| formula | space group | system | theory | remark | result |
|---|---|---|---|---|---|
| NaBa3IrO6 | R-3c | - | DFT (r2SCAN) | - | electron effective mass for density of states calculations 5.6 m₀; conduction band effective density of states N$_c$ at 300 K 3.3e+20 cm^-3; gap to the next-higher conduction band in the same spin channel 0.00 eV; m$_h$ 27 m₀; m*$_{DOS}$,h 13 m₀; effective DOS N$_v$ (T = 300 K) 1.2e+21 cm^-3 |
| Co4AsP3Se4 | Cm | - | DFT (r2SCAN) | - | density of states within about 0.4 eV of the Fermi energy 0.117 states/eV per atom |
| Co$_3$Ni$_4$Pt | P2/m | - | hybrid DFT (HSE06) | - | density of states within about 0.2 eV of the Fermi energy 0.297 states/eV per atom; spin polarization around the Fermi energy -28.63 %; maximum site-projected spin moment 2.142 μB |
| CaTiSb(PO$_4$)$_3$ | R3c | - | DFT (r2SCAN) | - | band gap pressure coefficient 13.2 meV/GPa; calculated hydrostatic deformation potential of the gap (dE_g/dlnV) -1.10 eV; inverse volume compressibility 83.9 GPa |
| Tl$_6$TeO$_{12}$ | R-3 | - | DFT (r2SCAN) | - | elastic shear modulus 43.1 GPa; modulus of elasticity 117 GPa; Poisson's ratio ν 0.36; volumetric mass density 9.91 g cm⁻³; inverse volume compressibility 136 GPa; elastic anisotropy index Aᵁ 0.46 |
| tetragonal calcium titanium trioxide | - | -1.5% uniaxial strain along [110] | hybrid DFT (HSE06) | - | lowest zone-centre optic mode frequency (negative when imaginary) -100.7 cm^-1 |
| iodosodalite (Na$_4$Al$_3$Si$_3$O$_{12}$I) | - | - | DFT (r2SCAN) | - | mean atoms-in-molecules (AIM) charge on Na 0.89 e; mean atoms-in-molecules (AIM) charge on Al 2.58 e; mean atoms-in-molecules (AIM) charge on Si 3.34 e; mean atoms-in-molecules (AIM) charge on O -1.71 e; mean atoms-in-molecules (AIM) charge on I -0.84 e |
| LiAg2InCl6 | R3 | - | r2SCAN shifted to the HSE06 gap | - | static index of refraction (electronic only) 1.87; ε$_{inf}$ 3.51; index of refraction at 589 nm 1.91; long-wavelength refractive-index anisotropy 0.035; birefringence at 589 nm 0.039; ν$_d$ 31 |
| orthorhombic FeAl$_3$Si$_2$ (110)/cubic CuI (110) stack, lattice match 2 | - | - | r2SCAN+rVV10 | this method failed a lab check: work of separation | separation work 1.01 J m⁻² |
| GaSb$_3$P$_3$As | Pm | - | DFT (PBEsol) | - | volume per atom 22 A^3/atom |
| Ce$_3$BiO$_4$ | P4/mmm | - | r2SCAN+U | - | Bi magnetic moment -0.03 μB; O magnetic moment -0.03 μB |
| MgInVO$_4$ | P4$_1$22 | - | hybrid DFT (HSE06) | - | maximum absolute site-projected moment within V spheres 1.54 μB |